Calculated properties

| Formula | Space group | Method | Result |
|---|---|---|---|
| Ba₂CeF₈ | No. 139 | r2SCAN | ρ 4.28 g/cm3; formation energy ΔEcp relative to the most competing phases 43 meV/atom; cohesive energy 5.47 eV per atom |
| Li₃MnCrO₅ | No. 12 | r2SCAN+U | maximum local magnetic moment 2.64 Bohr magnetons; saturation magnetization 0.00 T; magnetic energy difference ΔE = E_other − EFM (lowest-energy other order) -15 meV per magnetic atom |